Calculated properties

SbTeI (#12) by r2SCAN+rVV10 → conventional cell volume 428.3 Å³, number of formula units Z 4, volume per atom 35.69 Å³
Sn2Ge3SiN8 (C2/m) by PBEsol → unit-cell volume 301.0 Å³, number of atoms in the cell 28, volume per atom 10.75 Å³
ScAl2BN4 (P2/m) by r2SCAN → cell volume (8 atoms) 70.13 Å³, volume per atom 8.766 Å³
VAl₂ (#191) by SevenNet-l3i5 (machine-learned potential) → volume of the conventional unit cell (Z = 1) 44.22 Å³
monoclinic NiP₂ by PBE → volume of the conventional unit cell (Z = 4) 178.8 Å³, volume per atom 14.90 Å³
RbTlInCl6 (P312) by r2SCAN+rVV10 → volume of the conventional unit cell (9 atoms) 290.9 Å³
Mo3Au2Si6 (Immm) by r2SCAN → volume of the conventional unit cell 323.0 Å³, number of formula units Z 2
Ca₃Ru₂O₇ (#36) by r2SCAN+U → unit cell volume 587.0 Å³, number of atoms in the cell 48